| crystal | symmetry | system | functional | remark | result |
|---|---|---|---|---|---|
| monoclinic YTiSi$_2$O$_7$ | C2, No. 5 | - | r2SCAN+U | - | phonon free energy F$_{ph}$(50 K) 87 meV/atom; phonon free energy F$_{ph}$(100 K) 86 meV/atom; phonon free energy F$_{ph}$(200 K) 79 meV/atom; phonon free energy F$_{ph}$(298 K) 66 meV/atom; phonon free energy F$_{ph}$(600 K) -5 meV/atom; phonon free energy F$_{ph}$(1000 K) -152 meV/atom |
| monoclinic HfTa$_2$O$_7$ | P2$_1$/c, No. 14 | - | r2SCAN+rVV10 | - | theoretical E$_g$ (direct) 3.92 eV |
| rhombohedral MnTi$_2$GeO$_6$ | R3, No. 146 | - | r2SCAN+U | - | theoretical slope of the minimum direct gap vs. ln(V/V$_0$) -0.29 eV; d ln M/d ln V 0.05; bulk modulus under hydrostatic loading 92.4 GPa |
| hexagonal InVSe$_2$ | P$\bar{6}$m2, No. 187 | - | MACE-MPA-0 (machine-learned potential) | without LO-TO splitting | highest Γ-point phonon frequency 284 cm-1 |
| tetragonal Ti$_5$Zn$_2$Ga | I4/mmm, No. 139 | - | r²SCAN | - | mean atoms-in-molecules (AIM) charge on Ti 0.72 e; mean atoms-in-molecules (AIM) charge on Zn -0.99 e; mean atoms-in-molecules (AIM) charge on Ga -1.60 e |
| monoclinic Tl$_2$Sr(TeO$_3$)$_2$ | C2/m, No. 12 | - | HSE | - | theoretical energy band gap 2.41 eV |
| tetragonal CuBS$_2$ | I$\bar{4}$2d, No. 122 | - | r²SCAN | - | mean static relative permittivity ε$_s$ 9.1; average polar optical phonon energy ħω_po 68 meV; mean phonon frequency 42 meV |
| monoclinic Na$_2$ZrSe$_2$S | C2/m, No. 12 | - | HSE | - | theoretical energy band gap 2.18 eV |
| tetragonal MgHfN$_2$ | I4$_1$/amd, No. 141 | - | r²SCAN | - | mass per unit volume 8.59 g/cc; atomisation energy per atom 6.09 eV/atom |
| WC (10$\bar{1}$1) [P$\bar{6}$m2]/TaN (10$\bar{1}$1) [P$\bar{6}$m2], fit 2 | - | - | r2SCAN+rVV10 | - | separation work 6.92 J m⁻²; minimum atom–atom distance between film and substrate 2.18 Å; ΔΦ (WC relative to TaN) -0.0707 eV |
| hexagonal RbZnBe$_3$F$_9$ | P$\bar{6}$c2, No. 188 | temperature: 300 K | r²SCAN | - | 90% quantile of the κ$_L$-weighted phonon frequency distribution 369 cm-1 |
| Sc3NiPt2Sn3 | P-62m | - | r²SCAN | - | CIE 1976 lightness 75; CIE a* -1; CIELAB b* 1; chroma C* 1 |
| orthorhombic potassium pentazolate (KN$_5$) | Pnma, No. 62 | - | r²SCAN | - | density-of-states mass of conduction electrons 16 m0; N$_c$ at 300 K 1.5e+21 cm⁻³; E$_{CB2}$ − E$_{CB1}$ 0.00 eV; valence-band hole effective mass 6.1 m0; density-of-states mass m$_d$* for holes 7.9 m0; effective density of states at the valence band edge at 300 K 5.6e+20 cm⁻³ |
| BaAuInGe2 | I4mm | - | HSE | - | minimum optical phonon frequency ω$_{min}$ at the Γ point (imaginary modes negative) 54.58 cm-1 |
| BaSrHgSn | F-43m | - | r²SCAN | - | average volume per atom 35.2 Å3/atom |
| monoclinic Pt$_3$TaTeSe$_7$ | Pm, No. 6 | - | DFT-LDA | doubtful: it includes the strain energy of another functional's geometry | heat of formation -0.40 eV/atom |